DFT results

With DFT (r2SCAN), we obtain for Ca2YTaO6 (R3, rhombohedral) a unit cell volume (hexagonal axes, 30 atoms) of 410.1 Å³.
Calculations on Au5Sb (R32, rhombohedral) with DFT (PBEsol) yield a unit-cell volume (hexagonal axes, Z = 3) of 326.4 Å³.
Calculations on La2YbSi2 (P4/mbm, tetragonal) with DFT (r2SCAN) yield a unit cell volume of 271.7 Å³ and a number of atoms in the cell of 10.
With DFT (PBEsol), we obtain for ZnSnPAs (I212121, orthorhombic) a unit-cell volume of 377.5 Å³, a number of formula units Z of 4 and a volume per atom of 23.59 Å³.
Calculations on Pt2AgZn (Pmm2, orthorhombic) with rMS-RPBEl yield a volume of the unit cell (4 atoms) of 60.69 Å³.
With DFT (PBEsol), we obtain for α-germanium telluride (R3m, rhombohedral) a cell volume V (hexagonal axes, Z = 3) of 157.1 Å³.
With DFT (r2SCAN), we obtain for CoAuO2 (Cmmm, orthorhombic) a conventional cell volume (Z = 2) of 114.5 Å³.
Calculations on LaLu5Bi2O6 (Cm) with MACE-MPA-0 (machine-learned potential) (remark: doubtful: it relaxed to a cell whose proportions differ from the given one's by over 8%) yield a unit cell volume (28 atoms) of 524.0 Å³ and a volume per atom of 18.71 Å³.
Calculations on W8Al3B (P422, tetragonal) with hybrid DFT (HSE06) yield a cell volume V (Z = 1) of 172.8 Å³.
Calculations on Fe2O(PO4) (C2/c) with r2SCAN+U yield a cell volume V of 359.7 Å³, a number of formula units Z of 4 and a volume per atom of 11.24 Å³.
Calculations on InGa2AlP4 (P-42m, tetragonal) with DFT (PBEsol) yield a unit cell volume of 171.5 Å³ and a number of formula units Z of 1.
Calculations on Cd2ZnS2Se (Imm2) with DFT (PBEsol) yield a unit-cell volume of 286.7 Å³ and a number of formula units Z of 2.
With SCAN+rVV10, we obtain for BaCdSe2O6 (R-3) a unit cell volume (hexagonal axes) of 484.7 Å³ and a number of formula units Z of 3.
With SevenNet-l3i5 (machine-learned potential), we obtain for Pb2SnSTe2 (Cm, monoclinic) a unit cell volume (12 atoms) of 379.6 Å³ and a volume per atom of 31.64 Å³.
Calculations on Li2Be6GeN6 (P-31m, trigonal) with DFT (r2SCAN) yield a unit-cell volume of 105.6 Å³ and a number of formula units Z of 1.
With PBE+D3(BJ), we obtain for In6Se5S (Cm) a unit cell volume of 691.1 Å³, a number of formula units Z of 2 and a volume per atom of 28.79 Å³.
With DFT (PBEsol), we obtain for Ga7N3P3As (Imm2, orthorhombic) a volume of the unit cell (Z = 2) of 454.0 Å³.
Calculations on Cs2Zn3N2Te (P6/mmm, hexagonal) with AM05 yield a volume of the unit cell (8 atoms) of 236.2 Å³ and a volume per atom of 29.53 Å³.
Calculations on BaTeS (Cmcm, orthorhombic) with DFT (PBE) yield a unit cell volume (Z = 4) of 408.0 Å³.
Calculations on B20 PtAl with DFT (r2SCAN) yield a conventional cell volume of 115.9 Å³ and a number of formula units Z of 4.
Calculations on Sr2TiMoO6 (Fm-3m, cubic) with HISS yield a cell volume (40 atoms) of 477.7 Å³ and a volume per atom of 11.94 Å³.
With vdW-DF2, we obtain for AlB2N3 (R-3c, rhombohedral) a unit-cell volume (hexagonal axes) of 404.2 Å³, a number of formula units Z of 6 and a volume per atom of 11.23 Å³.
Calculations on NiCuAl2 (P4/mmm, tetragonal) with DFT (PBE) yield a cell volume (4 atoms) of 50.66 Å³ and a volume per atom of 12.66 Å³.
With DFT (r2SCAN), we obtain for strontium tellurate (SrTeO4) (C2/c, monoclinic) a volume of the unit cell (24 atoms) of 343.9 Å³.